## alpha-lithium metaborate
PET-OMATPES (a learned potential that was trained on r2SCAN), at its own relaxed structure and not DFT's results
cell volume V: 144.6 Å³
number of atoms in the cell: 16

## VAu3 [P4/nmm]
SevenNet-l3i5 (machine-learned potential) results
remark: doubtful: it relaxed to a cell whose proportions differ from the given one's by over 8%
cell volume V: 135.5 Å³
number of formula units Z: 2

## In₂AlPSb₂ [Imm2, no. 44]
WC results
cell volume V (Z = 2): 357.9 Å³
volume per atom: 29.82 Å³

## FePt₅Ni₆ [Immm, no. 71]
DFT (r2SCAN) results
cell volume V (24 atoms): 308.5 Å³

## ordered SrS₀.₂₅Se₀.₇₅ [P4/mmm, no. 123]
PET-OMat-S (machine-learned potential) results
cell volume V (8 atoms): 243.6 Å³

## Ga2NP [Pmn21]
SOGGA11 results
cell volume V (Z = 2): 123.0 Å³
volume per atom: 15.37 Å³

## MnPd2PtNi4 [P4/mmm]
DFT (LDA) results
cell volume V: 95.70 Å³
number of formula units Z: 1
volume per atom: 11.96 Å³

## Y₄Ir [P4/nbm, no. 125]
DFT (PBE) results
cell volume V (10 atoms): 296.2 Å³